{"formula": "Ba3Mg2Cu2As4", "sg": "P-3m1, #164", "xc": "LDA", "optical absorption threshold at 10 per micron [eV]": 1.412, "spectral reflectance at 589 nm [%]": 41.81, "n(589 nm)": 3.469, "extinction coefficient at 589 nm": 1.969, "n(193 nm)": 1.121, "extinction coefficient at 193 nm": 1.903}
{"formula": "In3Al2As3Sb2", "sg": "Imm2, #44", "xc": "r²SCAN+D3(BJ)", "optical absorption threshold at 10 per micron [eV]": 1.960, "spectral reflectance at 589 nm [%]": 36.99, "n(589 nm)": 4.000, "extinction coefficient at 589 nm": 0.625, "n(193 nm)": 1.096, "extinction coefficient at 193 nm": 2.321}